We ran GAM on Hf2CO (space group P4/nmm) and found that its elastic stiffness coefficient c33 is 354.4 GPa, its elastic stiffness coefficient c44 is 67.17 GPa, its Poisson's ratio νH in the Hill approximation is 0.270, its polycrystalline longitudinal sound velocity is 5.028 km/s, its vt (polycrystal) is 2.822 km/s and its θD^el is 405.4 K.
When a vacant sulfur site in Cu2CdSnTe3S (space group Cm) (at the allowed chemical potentials that minimize its formation energy) is calculated with r²SCAN+rVV10 with HSE06 band edges (remark: further charges may be stable), the formation energy with the Fermi level at midgap is 1.39 eV.
When KNaZnP2O7 (space group P21/c) (at 300 K) is calculated with r²SCAN, the phonon frequency at which cumulative κ_lat reaches 50% of the total is 45 cm^-1 and the phonon frequency at which cumulative κ_lat reaches 90% of the total is 202 cm^-1.
We ran r²SCAN+rVV10 and r²SCAN on YInTeS (space group R3m) and found that its max. thickness-shear k² is 6.2 %, its maximum effective transverse piezoelectric stress constant of a clamped thin film is 0.86 C/m2 and its energy-harvesting figure of merit FOM_max is 3.3 GPa.
We ran r²SCAN+U on Li4PbMnO6 (space group C2) and found that its mean Mn spin moment together with the spin it induces in its surroundings is 3 μ_B.
We ran r²SCAN on ScZr2Rh intermetallic (space group I4/mmm) and found that its atomic volume is 20.2 Å³ per atom.
When electrons in RhAsS (space group Pca21) is calculated with r²SCAN + SOC (remark: The undoped crystal's own electrons and holes change the coefficient by 10 μV/K or more up to 10¹⁸ per cm³ at 900 K, and the second set's often at heavier doping and lower temperature too. Those values hang on the gap, and on giving electrons and holes the same relaxation time. r2SCAN usually makes a gap too narrow. HSE06 gives these bands a gap of 1.83 eV), the thermopower at 900 K for a doping level of 1e+18 cm⁻³ is -768 μV K⁻¹, the thermopower at 900 K for a doping level of 1e+19 cm⁻³ is -602 μV K⁻¹, the thermopower at 900 K for a doping level of 1e+20 cm⁻³ is -406 μV K⁻¹ and the thermopower at 900 K for a doping level of 1e+21 cm⁻³ is -223 μV K⁻¹.
When Fe2NiPdAl4 (space group R-3m) is calculated with r²SCAN+rVV10, the maximum on-site magnetic moment is 1.71 μ_B, the magnetisation μ0M is 0.00 T, the absolute value of the spin polarization at EF is 0.00 % and the energy gain of the FM state over the most stable alternative spin configuration is -106 meV per magnetic atom.